- Co3N (space group P6_322): r2SCAN average Co Bader charge 0.43 e, average N Bader charge -1.29 e
- La8PdTa7O31F (space group P1): r2SCANh total magnetic moment per atom 0.00 Bohr magnetons per atom
- Sc3Pt4In (space group Pmma): r2SCAN small-sphere absorption in water over the 400–700 nm range 29 μm²/μm³, small-sphere absorption in water over the 700–1350 nm range 3.7 μm²/μm³
- ordered Sn0.25Ge0.75Se2 (space group C2): SevenNet-l3i5+D3(BJ) (machine-learned potential) (remark: doubtful: it relaxed to a cell whose proportions differ from the given one's by over 8%) Voigt–Reuss–Hill shear modulus 9.87 GPa, Young's modulus E in the Hill approximation 24.96 GPa, Hill-averaged Poisson ratio 0.264